Task: estimate the r2SCAN result for MgGa2TeO6 (C2/c).
Answer: 44 component of the elastic stiffness tensor in Voigt notation 70.1 GPa, 55 component of the elastic stiffness tensor in Voigt notation 55.5 GPa, 66 component of the elastic stiffness tensor in Voigt notation 43.0 GPa, 15 component of the elastic stiffness tensor in Voigt notation -2.1 GPa, 25 component of the elastic stiffness tensor in Voigt notation 21.3 GPa and 35 component of the elastic stiffness tensor in Voigt notation 15.2 GPa

Q: What does HSE06 give for Si4CSn3 (Cm) (at 1 GPa)?
A: The computed Eg is 0.00 eV.